{"compound": "Pb3GeO5", "space_group": "P21", "system": "As on Ge's site", "method": "r2SCAN with HSE06 band edges", "transition level above valence band (+1/-1) [eV]": 2.46, "transition level below conduction band (+1/-1) [eV]": 0.85}
{"compound": "m-zirconium dioxide", "system": "vacancy-Mg pair (VO–MgZr)", "method": "HSE06", "transition level above valence band (0/-1) [eV]": 4.33, "transition level below conduction band (0/-1) [eV]": 0.88, "transition level above valence band (-1/-2) [eV]": 4.87, "transition level below conduction band (-1/-2) [eV]": 0.33}
{"compound": "zircon-type hafnium orthosilicate", "system": "vacancy-F pair (VHf–FO)", "method": "HSE06", "remark": "the host may rearrange around F_O–v_Hf(+2); a lower state of F_O–v_Hf(+2) may be missing; the host may rearrange around F_O–v_Hf(+1)", "transition level above valence band (+2/+1) [eV]": 0.85, "transition level below conduction band (+2/+1) [eV]": 6.39}
{"compound": "monoclinic BiSbTe3", "space_group": "P2/m, No. 10", "system": "F on the Te site (FTe), 1e Wyckoff site, (x, y, z) = (0.5, 0.5, 0)", "method": "HSE06", "transition level above valence band (+1/-1) [eV]": 0.50, "transition level below conduction band (+1/-1) [eV]": 0.15}